We ran r2SCAN+rVV10 on amorphous As13Ge10Te77 (remark: a learned potential made the glass) and found that its ρ is 5.49 g cm⁻³.
We ran r²SCAN on C1 N3 O2 Ti6 in C2/m, No. 12 and found that its interband imaginary permittivity ε″ at 0.5 eV is 83, its interband imaginary permittivity ε″ at 0.75 eV is 55, its interband imaginary permittivity ε″ at 1 eV is 51, its interband imaginary permittivity ε″ at 1.25 eV is 33, its interband imaginary permittivity ε″ at 1.5 eV is 19 and its interband imaginary permittivity ε″ at 2 eV is 8.7.
We ran PBEsol with the coupling to phonons on Li2Ag7Ga3 in I4/mmm and found that its electronic specific heat coefficient γ is 11.50 mJ/(mol K²).
We ran r2SCAN+U+rVV10 on TlMn3Br8 (thallium manganese bromide) in R-3m, No. 166 and found that its average atomic basin volume of thallium from Bader analysis is 23.3 Å^3, its average atomic basin volume of manganese from Bader analysis is 12.5 Å^3 and its average atomic basin volume of bromine from Bader analysis is 34.9 Å^3.
We ran r²SCAN on Ca4 Ge1 N8 Sn3 in R-3m, No. 166 and found that its theoretical band gap Eg is 1.9 eV.
We ran r2SCAN+U shifted to the HSE06 gap on hematophanite (Pb4Fe3O8Cl) and found that its ordinary index no at 589 nm (E ⊥ c) is 2.58 and its refractive index at 589 nm for light polarized along c is 2.56.
When AuVS2 (gold vanadium sulfide) in P6_3/mmc, No. 194 is calculated with r²SCAN, the per-axis rms displacement of Au atoms from equilibrium at 0 K is 0.038 Å, the per-axis rms displacement of V atoms from equilibrium at 0 K is 0.038 Å and the per-axis rms displacement of S atoms from equilibrium at 0 K is 0.044 Å.
When B2 F8 Sn1 in C2/m, No. 12 is calculated with r2SCAN and r2SCAN+rVV10 (remark: has imaginary modes), the electronic dielectric constant is 2.41, the real part of the refractive index is 1.55, the double refraction is 0.051, the normal-incidence reflectivity from ε∞ is 0.047, the electronic part of the polarisability (αel) is 9.76 Å³ per formula unit and the highest infrared-active longitudinal optical mode frequency is 1199 cm-1.
We ran rev-vdW-DF2 on As1 S2 Tl1 in P2_1/c, No. 14 and found that its unit-cell parameter a is 6.120 Å, its b-axis lattice constant is 11.420 Å, its cell length c is 12.374 Å and its angle β between lattice vectors a and c is 104.71 deg.
We ran r²SCAN on Hf4GaN2 in Cmcm and found that its real part of the dielectric function at 633 nm is 0.17 and its ε2 at 633 nm is 18.
We ran r²SCAN on BaIr2O6 (barium iridium oxide) in P-31m, No. 162 and found that its average phonon frequency of the Ba atoms is 82 cm-1, its average phonon frequency of the Ir atoms is 192 cm-1 and its average phonon frequency of the O atoms is 440 cm-1.
We ran r²SCAN on the (331) face of cubic Laves phase HfCr2 and found that its specific surface energy is 2.4 J m-2.
When the Ca-Y-Co compound CaY2Co in C2/m, No. 12 is calculated with r²SCAN, the second-order elastic constant C46 is -1.1 GPa.
We ran r²SCAN on the Mg-Rh-Ir-In compound Mg3RhIr2In3 in P-62m, No. 189 and found that its L* is 78, its CIELAB a* (+ red, − green) is -1, its CIE b* is 4 and its metric chroma C*ab is 4.
When YSc2Sb3 (yttrium scandium antimonide) in I4/mmm, No. 139 is calculated with vdW-DF3-opt1, the DOS near EF (about ±0.2 eV) is 0.169 states/eV per atom.
When CaZrN2 (calcium zirconium nitride) in P4/nmm, No. 129 is calculated with MACE-MPA-0 (machine-learned potential), the volume per atom is 16 Å³ per atom.
We ran r²SCAN on O2 Si1 in I-43m, No. 217 (at a temperature of 300 K) and found that its phonon frequency below which 50% of the heat is carried for a grain size of 100 nm is 168 cm-1 and its phonon frequency below which 90% of the heat is carried for a grain size of 100 nm is 504 cm-1.
We ran HSE03 on the Ta-Mo compound Ta5Mo in P-3m1, No. 164 and found that its lowest zone-center optical phonon frequency (negative if imaginary) is 104.1 cm-1.
When the Ti-Pt-In compound TiPt12In3 in Im-3m, No. 229 is calculated with r²SCAN, the modulus of rigidity is 77 GPa and the elastic modulus is 208 GPa.
When CsNaAu in I4/mmm is calculated with r²SCAN, the theoretical Eg^SOC is 0.00 eV.
When Nb2FeC in R-3m is calculated with GGA-PBEsol, the modulus of rigidity is 83 GPa and the elastic modulus is 217 GPa.
We ran PET-MAD-S 1.6 (machine-learned potential) on the Rh-Sn compound RhSn4 in I4_1/acd, No. 142 and found that its volume per atom is 23 Å³ per atom.
We ran r²SCAN on FeGe (iron germanide) in Pnma, No. 62 and found that its PDOS(EF) of iron 3d orbitals per eV per atom of Fe is 0.45, its PDOS(EF) of germanium 4s orbitals per eV per atom of Ge is 0.039 and its PDOS(EF) of germanium 4p orbitals per eV per atom of Ge is 0.15.
We ran r2SCAN+rVV10 on C15H10CsNO5 in P2_1, No. 4 and found that its mdh* is 8.8 m_e, its effective valence band density of states (300 K) is 6.5e+20 cm^-3 and its E(VB) − E(VB−1) is 0.00 eV.
We ran r²SCAN on ScCo2Si3 (scandium cobalt silicide) in C2/m, No. 12 and found that its absorption cross section per particle volume (C_abs/V) for a small sphere immersed in water, 400 to 700 nm is 12 μm²/μm³ and its absorption cross section per particle volume (C_abs/V) for a small sphere immersed in water, 700 to 1350 nm is 5.3 μm²/μm³.
We ran r²SCAN on the La-Rh-Zn compound La2Rh2Zn in Immm, No. 71 and found that its unscreened free-electron (Drude) plasma energy is 4.13 eV, its minimum unscreened ħω_p over polarizations is 3.67 eV, its lowest bulk plasmon energy is 10.73 eV, its solar absorptance of an opaque sample is 46 %, its daylight transmittance of a 10 nm film is 27 % and its spectral width of the indefinite-permittivity range is 0.00 eV.
We ran r²SCAN on Sc2AuAlC (scandium gold aluminum carbide) in P4/mmm, No. 123 and found that its L* is 74, its CIELAB a* (+ red, − green) is 2, its CIE b* is 3 and its metric chroma C*ab is 4.
We ran HSE06 on a Cl–Mg defect pair (ClC–MgSi) in 4H-SiC and found that its Eb (p-type limit, EF = Ev, positive = bound) is 1.65 eV, its Eb (EF = Ev + Eg/2, positive = bound) is 3.81 eV, its Eb (n-type limit, EF = Ec, positive = bound) is 1.59 eV and its Eb (neutral pair from neutral constituents, positive = bound) is 6.02 eV.
We ran r²SCAN on UFeSi (uranium iron silicide) in Pnma, No. 62 and found that its number of 6d electrons per uranium atom in filled states is 3.1, its occupied U 6d band center relative to the Fermi level is -2.97 eV, its number of 5f electrons per uranium atom in filled states is 2.9, its occupied U 5f band center relative to the Fermi level is -0.79 eV, its number of 3d electrons per iron atom in filled states is 6.8 and its occupied Fe 3d band center relative to the Fermi level is -2.32 eV.
We ran r2SCAN+rVV10 with HSE06 band edges on an In vacancy (VIn) in beta-InSe in P6_3/mmc, No. 194 (in the growth limit that most favours this defect) and found that its ΔHf (EF = E_VBM + Eg/2) is 1.78 eV.
When In2Ga4O9 (indium gallium oxide) in P-3c1, No. 165 is calculated with r2SCAN shifted to the HSE06 gap, the lowest photon energy with direct absorption coefficient α_dir ≥ 1 μm⁻¹ is 4.06 eV, the theoretical absorption onset energy minus bandgap is 0.34 eV, the lowest photon energy with direct absorption coefficient α_dir ≥ 10 μm⁻¹ is 4.85 eV, the optical absorption coefficient for vertical transitions at a wavelength of 589 nm is 0.00 per μm and the ideal solar cell efficiency η (thickness L = 0.5 μm, direct absorption) is 0.0 %.
When Ca2HfPt4Ge3 in P-4m2 is calculated with r²SCAN, the absorption cross section per particle volume (C_abs/V) for a small sphere immersed in water, 400 to 700 nm is 16 μm²/μm³ and the absorption cross section per particle volume (C_abs/V) for a small sphere immersed in water, 700 to 1350 nm is 8.5 μm²/μm³.